1. orthorhombic WSrBa2N4 in Pmn2_1: r2SCAN mean Bader charge (Ba) 1.40 e, mean Bader charge (Sr) 1.50 e, mean Bader charge (W) 2.36 e, mean Bader charge (N) -1.66 e